Calculated properties

Calculations on the (110) surface of Co2MnGe (space group Fm-3m) with r2SCAN yield an adsorption energy of whole NH3 in r2SCAN of -0.76 eV.